{"formula": "Ca2Ta2O6F", "sg": "Fd-3m, #227", "xc": "HSE06", "highest Ta on-site moment magnitude within atom-centered spheres [μB]": 0.16}
{"formula": "P43212 Y2Ge2O7(100) on Pnma SrY2O4(100)", "xc": "r2SCAN+rVV10", "separation work [J m-2]": 1.20, "shortest nearest-neighbour distance across the interface [Å]": 2.17, "interface dipole potential [eV]": 1.59}